Task: estimate the PET-OMAD-S (machine-learned potential) result for CsBiO3 in #221.
Answer: unit cell volume (5 atoms) 80.55 Å³

Q: What does r2SCAN+rVV10 give for Nb4Mo10P7S14 in #150?
A: The volume of the conventional unit cell (Z = 2) is 1218 Å³ and the volume per atom is 17.40 Å³.

Task: estimate the MACE-MPA-0 (machine-learned potential) result for Hf2Pd in #139.
Answer: cell volume 116.7 Å³ and number of formula units Z 2

Q: What does DFT (r2SCAN) give for TaOF3 in #63?
A: The unit-cell volume (20 atoms) is 265.4 Å³.

Q: What does SevenNet-0+D3(BJ) (machine-learned potential) give for Sb2Te3 in #166?
A: The volume of the unit cell (hexagonal axes) is 470.2 Å³ and the number of formula units Z is 3.

Task: estimate the DFT (r2SCAN) result for Rb2KCoF6 in #225.
Answer: volume of the unit cell 651.2 Å³ and number of atoms in the cell 40

Q: What does OFR2 give for defect chalcopyrite HgGa2Se4 in I-4?
A: The volume of the unit cell (Z = 2) is 355.0 Å³ and the volume per atom is 25.36 Å³.

Q: What does DFT (r2SCAN) give for Ag4Zn5Sn in #71?
A: The unit cell volume (20 atoms) is 343.8 Å³.

Task: estimate the DFT (r2SCAN) result for Tl5BiTe4 in #12.
Answer: unit cell volume 735.2 Å³, number of atoms in the cell 20 and volume per atom 36.76 Å³

Q: What does r2SCAN+rVV10 give for InAl2S3 in C2/m?
A: The volume of the conventional unit cell (24 atoms) is 567.5 Å³ and the volume per atom is 23.65 Å³.

Task: estimate the r2SCAN+rVV10 result for La12Co5Rh in #12.
Answer: cell volume 1086 Å³ and number of formula units Z 2

Q: What does DFT (PBEsol) give for CsCrAs2S7 in #5 (remark: not the ground state)?
A: The unit cell volume is 589.8 Å³ and the number of atoms in the cell is 22.

Task: estimate the DFT (r2SCAN) result for GaRuO3 in #13.
Answer: volume of the unit cell 202.2 Å³ and number of atoms in the cell 20

Task: estimate the DFT (PBE) result for CaBe2P2 in #164.
Answer: volume of the unit cell (5 atoms) 80.10 Å³ and volume per atom 16.02 Å³

Task: estimate the DFT (PBEsol) result for Cd2BeSSe2 in P3m1.
Answer: unit cell volume (Z = 1) 138.3 Å³ and volume per atom 23.06 Å³

Task: estimate the PET-MAD-S 1.6+D3(BJ) (machine-learned potential) result for BaZnF2Cl2 in R-3m.
Answer: unit cell volume (hexagonal axes, 18 atoms) 416.8 Å³